Calculated properties

Q: What does DFT (r2SCAN) give for PmNaS2 (R-3m, No. 166)?
A: The distance to the next valence band is 0.00 eV.

Task: estimate the DFT (r2SCAN) result for InBeF5 (C2/c, No. 15).
Answer: distance to the next valence band 0.03 eV

Q: What does DFT (r2SCAN) give for PrBa2SbO6 (R-3, No. 148)?
A: The distance to the next valence band is 0.03 eV.

Task: estimate the r²SCAN+rVV10 result for C13H19AlCl2N2 (C2/c, No. 15).
Answer: distance to the next valence band 0.00 eV

Task: estimate the DFT (r2SCAN) result for InLiRb2H6 (Fm-3m, No. 225).
Answer: distance to the next valence band 1.61 eV

Q: What does DFT (r2SCAN) give for Sn7GeO16 (Immm, No. 71)?
A: The distance to the next valence band is 0.51 eV.

Q: What does r²SCAN+rVV10 give for Cd3Rb2Cl8 (C2/m, No. 12)?
A: The distance to the next valence band is 0.07 eV.

Q: What does r²SCAN+rVV10 give for BaLaAgS3 (Cmcm)?
A: The distance to the next valence band is 0.00 eV.

Q: What does r²SCAN+rVV10 give for C14H10Br2Cu2N4 (C2/c)?
A: The distance to the next valence band is 0.00 eV.

Q: What does r²SCAN+rVV10 give for tin(IV) sulfide (R-3m, No. 166)?
A: The distance to the next valence band is 0.05 eV.

Q: What does r²SCAN+rVV10 give for Dy3CeRb3Se8 (R-3m, No. 166)?
A: The distance to the next valence band is 0.00 eV.

Task: estimate the DFT (r2SCAN) result for AgScF4 (Cmmm).
Answer: distance to the next valence band 0.24 eV